DFT results

r²SCAN gives hexagonal Ti6Bi2As (#189) a bulk modulus B0 of 114 GPa. vdW-DF3-opt1 gives trigonal Hf5S2Se6Te2 (#156) an electronic DOS in a window of about ±0.4 eV centered on the Fermi energy of 0.216 states/eV per atom.